DFT results

Within PBEsol, Al1 Hf1 in Imma, No. 74 is found to have a unit cell volume (Z = 4) of 148.7 Å³.
Within SCAN, O7 Pa2 Sr2 in Fd-3m, No. 227 is found to have a volume of the conventional unit cell (Z = 8) of 1447 Å³ and a volume per atom of 16.44 Å³.
Within PBE, Be2 S4 Se1 Zn3 in R3m, No. 160 is found to have a conventional cell volume (hexagonal axes) of 555.1 Å³ and a number of formula units Z of 3.
C15 CaPt2 in Fd-3m, No. 227 was studied in vdW-DF2, where its conventional cell volume (24 atoms) equals 501.4 Å³.
Within PBEsol, Nb1 Ni5 in Cmmm, No. 65 is found to have a unit-cell volume of 136.8 Å³ and a number of atoms in the cell of 12.
Within HSE06, Au6 Bi3 Sb1 Sn2 in Amm2, No. 38 is found to have a unit cell volume (24 atoms) of 587.5 Å³.
Within PBEsol, Ag3 O6 Sc1 Y2 in C2/m, No. 12 is found to have a volume of the conventional unit cell (Z = 2) of 365.7 Å³ and a volume per atom of 15.24 Å³.
Mo2 S5 Te1 W1 in P3m1, No. 156 was studied in vdW-DF2, where its unit-cell volume (9 atoms) equals 192.1 Å³ and its volume per atom equals 21.35 Å³.
Within HISS, Ga3Al2N3Sb2 in R3m is found to have a unit cell volume (hexagonal axes) of 502.3 Å³, a number of atoms in the cell of 30 and a volume per atom of 16.74 Å³.
Sc3Zr5N8 in R-3m was studied in r²SCAN+rVV10, where its unit cell volume (hexagonal axes) equals 562.6 Å³ and its number of atoms in the cell equals 48.
Al1 Fr1 O2 in Fd-3m, No. 227 was studied in PBEsol, where its cell volume (32 atoms) equals 546.6 Å³ and its volume per atom equals 17.08 Å³.
Al1 Ni1 Ru1 Ti1 in P4mm, No. 99 was studied in PET-OMat-S (machine-learned potential), where its volume of the unit cell (Z = 1) equals 54.22 Å³.
Ba2 O1 P2 Sr2 in I4/mmm, No. 139 was studied in SevenNet-0 (machine-learned potential), where its conventional cell volume equals 402.8 Å³ and its number of formula units Z equals 2.
Na2CO3 (sodium carbonate) in C2, No. 5 was studied in r2SCAN, where its volume of the unit cell (Z = 4) equals 270.0 Å³.
Within r2SCAN, Co1 F6 Rb2 in Fm-3m, No. 225 is found to have a volume of the unit cell of 603.6 Å³ and a number of atoms in the cell of 36.
Within r2SCAN, Mo3 Pt5 in P4/mmm, No. 123 is found to have a unit cell volume of 121.6 Å³ and a number of formula units Z of 1.
Mg2 Ni1 Sc2 in Fmmm, No. 69 was studied in HSE06, where its volume of the unit cell (Z = 4) equals 405.9 Å³.
CoVO4 in Cmcm was studied in r²SCAN+rVV10, where its volume of the unit cell equals 250.4 Å³ and its number of atoms in the cell equals 24.
K2 Si4 Sr1 in P213, No. 198 was studied in r2SCAN, where its cell volume V equals 832.7 Å³, its number of formula units Z equals 4 and its volume per atom equals 29.74 Å³.
RaO (radium oxide) in Fm-3m, No. 225 was studied in r2SCAN, where its cell volume (Z = 4) equals 188.3 Å³.
P1 Ru1 Y1 in Pnma, No. 62 was studied in BEEF-vdW, where its unit-cell volume (Z = 4) equals 206.6 Å³ and its volume per atom equals 17.22 Å³.
Within r2SCAN, Al1 Be4 Pt1 in F-43m, No. 216 is found to have a volume of the unit cell (24 atoms) of 236.6 Å³.
Within r2SCAN, Bi2 Ca1 Zn1 in P4/nmm, No. 129 is found to have a conventional cell volume (Z = 2) of 222.0 Å³.
CrVO4-type indium vanadate was studied in HSE06, where its cell volume V (Z = 4) equals 326.9 Å³ and its volume per atom equals 13.62 Å³.
Within PBE, Ir3 Th1 in Pm-3m, No. 221 is found to have a cell volume V of 71.56 Å³, a number of formula units Z of 1 and a volume per atom of 17.89 Å³.
Ca2 Ir2 Pu1 in Immm, No. 71 was studied in r2SCAN, where its conventional cell volume equals 233.1 Å³ and its number of formula units Z equals 2.
Al2 Ga1 In1 P2 Sb2 in P2, No. 3 was studied in PBEsol, where its volume of the conventional unit cell equals 205.0 Å³ and its number of formula units Z equals 1.
ZnTe (zinc telluride) was studied in PBEsol, where its volume of the unit cell equals 222.3 Å³ and its number of formula units Z equals 4.
Within HSE06, K1 Mo1 O6 V1 in Pnma, No. 62 is found to have a cell volume V of 524.5 Å³ and a number of atoms in the cell of 36.
Nb3 Ni1 Pd2 Ti6 in Cmmm, No. 65 was studied in BEEF-vdW, where its unit cell volume (Z = 2) equals 392.2 Å³.
Within PBEsol, C1 Ga1 Ta2 in R3m, No. 160 is found to have a unit-cell volume (hexagonal axes, 12 atoms) of 167.7 Å³.
Mo1 S2 Se4 W2 in R3m, No. 160 was studied in HSE06+D3, where its cell volume V (hexagonal axes) equals 490.6 Å³ and its number of formula units Z equals 3.